Calculated properties

monoclinic AsNO (No. 9) by N12 → theoretical lowest direct bandgap 3.229 eV
cubic RbNaTa<sub>2</sub>O<sub>6</sub> (No. 225) by DFT-HSE06 → theoretical lowest direct bandgap 3.542 eV
cubic ordered Mg<sub>0.25</sub>Hg<sub>0.75</sub>Se (No. 215) by DFT-HSE06 → theoretical lowest direct bandgap 0.748 eV
chalcopyrite copper aluminum diselenide, +2% biaxial strain in the (100) plane by DFT-HSE06 → theoretical lowest direct bandgap 2.218 eV [experiment: unstrained CuAlSe2 (chalcopyrite, I-42d): band gap 2.7 eV (298 K)]
monoclinic Hf<sub>2</sub>Te<sub>3</sub>SeCl<sub>4</sub> (No. 8) by rev-vdW-DF2 (remark: doubtful: the gap is so narrow that the bands may be crossed or inverted) → theoretical lowest direct bandgap 0.288 eV
MgSiF6 (Fm-3m) by DFT-r2SCAN → theoretical lowest direct bandgap 8.519 eV
monoclinic Ba<sub>2</sub>LaNbO<sub>6</sub> (No. 12) by DFT (LDA) → theoretical lowest direct bandgap 3.209 eV
inverse perovskite Sr<sub>3</sub>SnO by SOGGA11-X → theoretical lowest direct bandgap 1.458 eV
tetragonal ordered ZnS<sub>0.4</sub>Te<sub>0.6</sub> (No. 119), (100) surface plane, 6.2 Å film by HSE12s (remark: doubtful: the cells may differ in a second way, such as a distortion that only some of them made, so their differences needn't come from the stated change) → theoretical lowest direct bandgap 2.326 eV
Hg2Te2Se3S (Cm), -0.75% biaxial strain in the (001) plane by EV93 → theoretical lowest direct bandgap 0.846 eV
orthorhombic Sc<sub>2</sub>BiSbO<sub>8</sub> (No. 71) by HISS+SOC → theoretical lowest direct bandgap 3.479 eV, reciprocal of the direction-averaged inverse hole effective mass 1.527 m0
rhombohedral InGa<sub>2</sub>AlO<sub>6</sub> (No. 148) by GW (G₀W₀@HSE06) → theoretical lowest direct bandgap 5.539 eV
GaSe, sheet, two layers, turned 180°, Se over Se by HSEsol → theoretical lowest direct bandgap 2.402 eV
orthorhombic Au<sub>3</sub>BrI<sub>2</sub> (No. 44) by WC (remark: doubtful: the gap is so narrow that the bands may be crossed or inverted) → theoretical lowest direct bandgap 0.321 eV
tetragonal Ag<sub>2</sub>InGaS<sub>4</sub> (No. 82) by AM05 → theoretical lowest direct bandgap 0.899 eV
Pb3SSeTe (#12), (100) facet, 19.5 Å thin film by DFT-r2SCAN → theoretical lowest direct bandgap 0.737 eV
C2N2Se (Cmce), at 8 GPa by HISS → theoretical lowest direct bandgap 4.355 eV
monoclinic P<sub>2</sub>TeS<sub>8</sub> (No. 12) by HSE06+D3 → theoretical lowest direct bandgap 1.782 eV
tetragonal CsRb<sub>3</sub>Pd<sub>2</sub>H<sub>8</sub> (No. 81) by DFT (LDA) → theoretical lowest direct bandgap 2.938 eV
ZnAlSbTe (R3m), (11-20) surface, 6.5 Å film by HSE12 → theoretical lowest direct bandgap 1.491 eV
monoclinic LiYCl<sub>4</sub> (No. 12) by r²SCAN+D3(BJ)-ATM → theoretical lowest direct bandgap 4.315 eV
orthorhombic ordered Ga<sub>0.5</sub>Al<sub>0.5</sub>N (No. 59), -2% biaxial strain in the (100) plane by GW (G₀W₀@HSE06) → theoretical lowest direct bandgap 4.255 eV
SnZnGeO5 (C2/c) by DFT (LDA) → theoretical lowest direct bandgap 1.878 eV
Cs2Al2P2S (C2/m) by PBEsol0 → theoretical lowest direct bandgap 3.463 eV
tetragonal Ba<sub>2</sub>Sc<sub>2</sub>O<sub>5</sub> (No. 123), at 3 GPa by DD-PBE0 → theoretical lowest direct bandgap 3.633 eV
monoclinic Rb<sub>2</sub>YBiS<sub>4</sub> (No. 10) by DFT-PBEsol → theoretical lowest direct bandgap 2.219 eV
monoclinic ordered NaCl<sub>0.8</sub>Br<sub>0.2</sub> (No. 12), (110) surface plane, 15.1 Å film by DFT (LDA) → theoretical lowest direct bandgap 4.076 eV
monoclinic PtSnSeS<sub>2</sub> (No. 12), -2.25% biaxial strain in the (010) plane, other dimensions held by r²SCAN+rVV10 → theoretical lowest direct bandgap 1.388 eV
monoclinic C<sub>28</sub>H<sub>22</sub>O<sub>2</sub>S<sub>4</sub> (No. 14) by SCC-DFTB+LJ (tight binding) → theoretical lowest direct bandgap 1.433 eV
Cd3HgTe4 (Amm2) by DFT-r2SCAN → theoretical lowest direct bandgap 0.583 eV [experiment: Cd0.75Hg0.25Te (alloy, F-43m): optical gap 1.03 eV (film, electrodeposited, annealed at 300 C, optical absorption)]
rhombohedral In<sub>2</sub>Ga<sub>5</sub>P<sub>7</sub> (No. 160) by PBE0 → theoretical lowest direct bandgap 2.499 eV
monoclinic RbLiCuAs (No. 11), +1% biaxial strain in the (001) plane by TASK → theoretical lowest direct bandgap 1.323 eV